Simulation summary

Q: What does DFT-r2SCAN give for SrLa2Pd2 (P4/mbm, no. 127)?
A: The imaginary part of the interband dielectric function at 3 eV is 8.5 and the imaginary part of the interband dielectric function at 5 eV is 5.5.

Q: What does r2SCAN+D3(BJ) give for C6H12Se2 (P-1)?
A: The average volume per atom is 10 Å³ per atom.

Task: estimate the DFT-r2SCAN result for Tb2Al(012) surface (Pnma, no. 62).
Answer: electron work function 3.0 eV

Task: estimate the B3LYP result for rocksalt ytterbium monosulfide (Fm-3m, no. 225).
Answer: static dielectric constant ε_0 14
As measured, it has a static permittivity of 9.6 (77 K).

Task: estimate the GW (G0W0@r2SCAN) result for ordered GaAs0.4Sb0.6 (I-4m2, no. 119).
Answer: computed VBM–CBM gap 1.0 eV

Task: estimate the r2SCAN+rVV10 result for Sc2TiTe4 (C2/m, no. 12).
Answer: electric field gradient V_zz at Sc -1.40 ×10²¹ V/m², scandium electric field gradient (EFG) asymmetry parameter 0.07, modulus of the scandium nuclear quadrupole coupling e²Qq/h 7.46 MHz, highest nuclear quadrupole resonance frequency of scandium 1.60 MHz, electric field gradient V_zz at Ti -4.29 ×10²¹ V/m² and titanium electric field gradient (EFG) asymmetry parameter 0.15

Q: What does DFT-HSE06 give for RbFe(CO3)2 (R-3, no. 148)?
A: The max. abs. magnetic moment per Fe atom (within atomic spheres) is 4.10 μ_B.

Q: What does r2SCAN+rVV10 give for chalcopyrite In0.5Al0.5As (I-42d, no. 122)?
A: The mean linear CTE at room temperature is 4.8 10⁻⁶/K, the mean CLTE, 300 K to 1000 K is 5.4 10⁻⁶/K, the coefficient of thermal expansion at room temperature in the full quasiharmonic approximation is 4.9 10⁻⁶/K, the average Gruneisen parameter at room temperature is 0.65, the (∂P/∂T)_V at room temperature is 0.98 MPa/K and the zero-point volume expansion is 0.37 % of volume.

Q: What does r2SCAN+SOC give for a neutral Ar interstitial in Cu2SiSe3 (Imm2) (30-atom cell)?
A: The DOS near E_F (about ±0.4 eV) is 0.106 states/eV per atom.

Task: estimate the r2SCAN+rVV10 result for K3Ce2PuSe6 (C2/m, no. 12).
Answer: 3p orbital population per K atom (occupied states) 6.0, band center ε_3p − E_VBM of occupied K states -14.39 eV, 5d orbital population per Ce atom (occupied states) 1.7, 4f orbital population per Ce atom (occupied states) 1.2, band center ε_4f − E_VBM of occupied Ce states -0.25 eV and 6d orbital population per Pu atom (occupied states) 2.0

Task: estimate the r2SCAN+rVV10 result for bismuth diselenide (C2/m, no. 12).
Answer: minimum Se–Se interatomic distance 2.37 Å and nearest-neighbour bond length d(Bi–Se) 2.70 Å

Task: estimate the DFT-r2SCAN result for Co5Ni2 (C2/m, no. 12).
Answer: net magnetization 1.5 μ_B/atom

Q: What does r2SCAN+U+rVV10 give for K3Ti2Cl9 (Cmc21)?
A: The conduction-band density-of-states effective mass is 6.2 m_0, the effective density of states at the conduction band edge at room temperature is 3.9e+20 cm^-3, the spacing of the two lowest conduction bands in the spin channel of the CBM is 0.08 eV, the effective hole mass is 7.8 m_0, the hole density-of-states effective mass is 4.9 m_0 and the N_v at room temperature is 2.7e+20 cm^-3.

Task: estimate the DFT-PBEsol result for a Si-for-Al substitution (next to 3 Sb and 1 Se) in Al5Sb3Se3 (Pmm2, no. 25) (10% Si).
Answer: computed largest energy gap near the Fermi level 0.750 eV and computed ε(lowest unoccupied) − ε(highest occupied) 0.000 eV

Q: What does HSE06+SOC give for holes in niobium(V) oxybromide (P-421m, no. 113)?
A: The largest ratio of power factor to scattering time at room temperature is 9.8 ×10¹⁰ W/(m K² s), the largest ratio of power factor to scattering time at 600 K is 14 ×10¹⁰ W/(m K² s) and the largest ratio of power factor to scattering time at 900 K is 15 ×10¹⁰ W/(m K² s).

Task: estimate the DFT-r2SCAN result for Rh3IrGe4 (Pm, no. 6).
Answer: average Bader volume of Rh 16.5 Å3, average Bader volume of Ir 18.7 Å3 and average Bader volume of Ge 13.4 Å3

Q: What does DFT-PBEsol give for a neutral Cr vacancy (6-fold site) in Cr3AgO8 (P-1) (36-atom cell) (remark: doubtful: it relaxed to a cell whose proportions differ from the given one's by over 8%)?
A: The net magnetic moment of the simulation cell (spin only) is 3 μ_B and the largest local spin magnetic moment μ_spin is 1.435 μ_B.

Q: What does DFT-r2SCAN give for CaScTiIr2 (I-4m2, no. 119)?
A: The reflectance dip wavelength is 420 nm and the reflectivity at the bottom of the spectral dip is 43 %.

Q: What does r2SCAN+rVV10 give for AuSe2O5 (C2/c, no. 15)?
A: The c_v at 298 K is 0.357 J g⁻¹ K⁻¹.

Task: estimate the DFT (LDA) result for LaPdSb (F-43m, no. 216).
Answer: lowest zone-center optical phonon frequency (negative if imaginary) 117.3 cm⁻¹

Task: estimate the DFT-HSE06 result for a Li-for-Cd substitution in zincblende cadmium selenide (F-43m, no. 216) (remark: further charges may be stable).
Answer: transition level (1+/1−) above E_v 0.14 eV and transition level (1+/1−) below E_c 1.39 eV

Q: What does MACE-MPA-0 (machine-learned potential) give for Sc3In2AlN6 (P2/m, no. 10)?
A: The ΔH_f is -1.0 eV/atom.

Task: estimate the DFT-r2SCAN result for the 193Ir Mössbauer spectrum of HoIrSn (P-62m).
Answer: ⟨δ⟩ relative to Ir metal 0.69 mm/s

Task: estimate the DFT-r2SCAN result for Pd2Ag3Au4 (C2/m, no. 12).
Answer: DOS at E_F with SOC 0.29 per eV per atom